Calculated properties

We ran r2SCAN+U on MnInO3 in P63cm and found that its formation enthalpy is -1.98 eV/atom.
When Zr3Sn in Pm-3m is calculated with r²SCAN, the formation enthalpy is -0.39 eV/atom.
When Cu7As in Pmmn, orthorhombic is calculated with r2SCAN+rVV10, the formation enthalpy is 0.04 eV/atom.
We ran r2SCAN+rVV10 on TlScS2 in P63/mmc and found that its formation enthalpy is -1.61 eV/atom.